Calculated properties

## ZrAu6Ga in C2/m
r²SCAN results
electric field gradient (EFG) Vzz at zirconium nuclei: -2.82 ×10²¹ V/m²
Zr-site field-gradient asymmetry parameter: 0.92
Zr NQCC (absolute value): 12.0 MHz
position of the highest-frequency peak in the zirconium NQR spectrum: 3.21 MHz
electric field gradient (EFG) Vzz at gallium nuclei: 5.61 ×10²¹ V/m²
Ga-site field-gradient asymmetry parameter: 0.66

## TlAlSiO4 in Pnma, #62
DD-RSH-CAM with spin-orbit coupling results
calculated DD-RSH-CAM direct–fundamental gap difference Eg,dir − Eg: 0.06 eV

## BaCaV2Ni2Sb4 in C222
r²SCAN results
average distance between Ca and its 20 nearest neighbours: 3.814 Å

## V2Te2O9 in P21/c, Sb on Te's site, site 4e at 0.46 0.22 0.56, in the growth that favours it most
r2SCAN with HSE06 band edges results
ΔEf(q = +1) with the Fermi energy at the VBM: 0.43 eV
ΔEf(q = 0) with the Fermi energy at the VBM: 1.76 eV
ΔEf(q = -1) with the Fermi energy at the VBM: 2.80 eV

## LaOs4B4 in P42/n
r²SCAN results
formation energy from the elements: -0.44 eV/atom

## Fm-3m PbTe(110) on I-42d CuGaSe2(110)
r2SCAN+rVV10 results
ideal work of separation: 0.447 J/m^2
minimum interfacial distance: 2.68 Å
interface dipole Δ: -0.897 eV

## CrWCu8 in P2/m
PBEsol results
K0: 188 GPa

## zinc-blende GaAs in F-43m, Si on Ga's site next to a vacancy of As
r²SCAN results
remark: Si_Ga–v_As(-1) can rearrange into a lower defect; Si_Ga–v_As(-2) can rearrange into a lower defect; Si_Ga–v_As can rearrange into a lower defect; at or just beyond a band edge in HSE06
(-/2-) CTL above the VBM: 1.19 eV

## Nd2RhSi3 in P6/mmm, #191
r²SCAN results
plasma frequency along the a axis: 3.0 eV
c-axis plasma frequency: 3.0 eV

## Ni3C in P6322, (11-20) surface, 6.8 Å film
r2SCAN+rVV10 results
remark: doubtful: it includes the strain energy of another functional's geometry
γ_surf: 2.80 J/m^2

## In7GaO12 in C2/c, electrons
HSE06+SOC results
S at carrier concentration 1e+18 cm⁻³ and T = 300 K: -303 μV K⁻¹
S at carrier concentration 1e+19 cm⁻³ and T = 300 K: -127 μV K⁻¹
S at carrier concentration 1e+20 cm⁻³ and T = 300 K: -33 μV K⁻¹

## Ba2RuRhSi2 in P-4m2, #115
r2SCAN+rVV10 results
magnetization M: 0.12 μB/atom